Computed values

Q: What does GGA-PBEsol give for Ta2SrKO6 [P4/mmm, No. 123]?
A: The cell volume is 128.1 Å³ and the number of formula units Z is 1.

Task: estimate the LDA result for Al2In3N2Sb3 [Imm2, No. 44].
Answer: cell volume (Z = 2) 456.2 Å³

Q: What does r2SCAN+rVV10 give for InCa3Sb3 [Pnma, No. 62]?
A: The unit cell volume is 854.3 Å³ and the number of atoms in the cell is 28.

Task: estimate the r²SCAN result for PdFe [Pm-3m, No. 221] (remark: not the ground state).
Answer: unit cell volume (Z = 1) 28.09 Å³

Q: What does GGA-PBEsol give for CuRhTi6 [I4/mmm, No. 139]?
A: The unit cell volume (16 atoms) is 244.2 Å³.

Task: estimate the GGA-PBEsol result for InGa5PBi5 [Pmm2].
Answer: unit cell volume 365.6 Å³ and number of formula units Z 1

Q: What does r2SCAN-L give for ZrFe4Si3 [P4/mmm, No. 123]?
A: The unit cell volume (8 atoms) is 93.01 Å³.

Task: estimate the MACE-MPA-0 (machine-learned potential) result for BiScLa2O6 [Fm-3m, No. 225].
Answer: cell volume 617.4 Å³, number of formula units Z 4 and volume per atom 15.43 Å³